DFT results

[r²SCAN] BaZn₂F₆ [#162], (11-20) slab, terminated by 2 F, with F beneath, from the bulk band edges: surface ionisation energy = 7.8 eV
[r²SCAN+rVV10] K₃Y₃PaS₈ [#166]: abs(m_spin) on Pa (SOC) = 0.81 μ_B, net spin magnetic moment including spin–orbit interaction = 0.93 μB per formula unit
[r²SCAN] RhGeTe [#61]: atomic volume = 20 Å^3/atom
[r²SCAN] Hf₃Ni₂Au₃ [#189]: hyperbolic spectral bandwidth Δ(ħω) = 0.00 eV, average interband ε₂ between 800 and 2500 nm = 40